Within DFT (r2SCAN), FeScSi (No. 62) is found to have a dω/dP of the highest-frequency phonon of 4.7 cm-1/GPa, a Grüneisen parameter γi of the highest-wavenumber mode of 1.37, a minimum mode Grüneisen parameter γ_min (ω ≥ 50 cm-1) of 0.9 and a modulus of volume elasticity of 111 GPa.